Calculated properties

1. Pb$_{2}$Rb$_{2}$CsBr$_{7}$ in C2/m: r2SCAN+rVV10 energy above the hull (EAH) 53 meV atom⁻¹, cohesive energy per atom 3.09 eV/atom, mass density 4.30 g/cc, formation enthalpy with spin-orbit coupling -1.463 eV/atom
2. Zr$_{67}$Ta$_{15}$Si$_{10}$Cu$_{8}$ amorphous alloy: r²SCAN (remark: a learned potential made the glass) ρ 7.723 g/cc, average coordination number Z 12.227, bond length (mean) 3.087 Å, formation energy -0.080 eV/atom
3. AlZnCuTi in Pmmm, lattice fixed to that of TiAuZnAl: HSE lowest zone-centre optic mode frequency (negative when imaginary) 104.7 1/cm
4. CaSO$_{4}$·2H$_{2}$O in C2/c: GW (G0W0@r2SCAN) calculated energy band gap 9.66 eV
5. VO2F in Cc: r²SCAN electron DOS effective mass 7.6 m₀, conduction band effective density of states N$_{c}$ at 300 K 5.2e+20 per cm³, gap to the next-higher conduction band 0.09 eV, effective mass of a hole (m*$_{h}$) 4.3 m₀, hole DOS mass m$_{dh}$ 4.8 m₀, effective valence band density of states (300 K) 2.7e+20 per cm³
6. Fe$_{9}$Sc$_{2}$Y in R$\bar{3}$m: r2SCAN+SOC spin-only saturation magnetization μ₀M_s 1.24 T
7. wurtzite-derived WZn$_{3}$N$_{4}$: r²SCAN spontaneous polarisation 131 μC/cm², upper bound on the polarization switching barrier 220 meV atom⁻¹, upper bound to the double-well depth of the polar distortion 220 meV atom⁻¹, upper limit on the intrinsic ferroelectric switching field E$_{sw}$ 39.6 MV/cm, energy of the nonpolar reference structure relative to the polar phase 220 meV atom⁻¹
8. InBiLi$_{4}$O$_{6}$ in P2/c: r²SCAN E$_{form}$ -1.76 eV/atom